TiCuAl (#74) was studied in EAM (force field), where its unit-cell volume (Z = 4) equals 182.5 Å³.

ScMo(BO3)2 (R-3) was studied in r2SCAN+U, where its unit-cell volume (hexagonal axes) equals 303.0 Å³, its number of formula units Z equals 3 and its volume per atom equals 10.10 Å³.

zinc-blende CdSe (F-43m) was studied in GGA-PBEsol, where its unit-cell volume equals 225.9 Å³ and its number of atoms in the cell equals 8.

Within PBE0, Na2CdGe2S6 (Cc) is found to have a unit-cell volume (Z = 4) of 1090 Å³.

Aurivillius-phase strontium bismuth titanate (#36) was studied in r2SCAN+rVV10, where its unit-cell volume (Z = 4) equals 1204 Å³.

Within r2SCAN meta-GGA, Ag7Ga (#69) is found to have a unit-cell volume (32 atoms) of 546.7 Å³.

Within GGA-PBEsol, Al5In2GaSb4As4 (#1) is found to have a unit-cell volume of 443.2 Å³, a number of formula units Z of 1 and a volume per atom of 27.70 Å³.

Gd2CuAuPb2 (#156) was studied in r2SCAN meta-GGA, where its unit-cell volume (Z = 1) equals 144.2 Å³ and its volume per atom equals 24.04 Å³.

Within r2SCAN meta-GGA, In3PAsSb (Imm2) is found to have a unit-cell volume of 355.8 Å³ and a number of formula units Z of 2.

Au2SbTe (#187) was studied in HSE06 hybrid DFT, where its unit-cell volume equals 96.67 Å³ and its number of atoms in the cell equals 4.

MnFe3 (P2/m) was studied in GGA-PBE, where its unit-cell volume (Z = 1) equals 44.81 Å³.

CdPt5Sb (#123) was studied in DFT-LDA, where its unit-cell volume (Z = 1) equals 118.4 Å³.

Within r2SCAN meta-GGA, diplatinum silicide (Pt2Si) (#139) is found to have a unit-cell volume (Z = 2) of 92.64 Å³.

Within PET-OMAD-S+D3(BJ) (machine-learned potential), C3H9ClSn (#11) is found to have a unit-cell volume (28 atoms) of 302.3 Å³.

Within r2SCAN meta-GGA, Nb4CuAgAl6 (#12) is found to have a unit-cell volume (24 atoms) of 383.8 Å³ and a volume per atom of 15.99 Å³.

Within r2SCAN+rVV10, TlBiF4 (#166) is found to have a unit-cell volume (hexagonal axes) of 323.6 Å³, a number of atoms in the cell of 18 and a volume per atom of 17.98 Å³.